- Ta6Co16Si7 (100) surface (Fm-3m, cubic), outermost layer a half layer of Si, subsurface Ta: r²SCAN work function φ 4.7 eV
- V8Co (R-3), (11-20) surface: r²SCAN work function φ 4.0 eV